Simulation summary

Cu2CdSiTeS3 in Cm, (010) surface by r2SCAN meta-GGA -> r2SCAN E_ads(H₂, molecular) -0.07 eV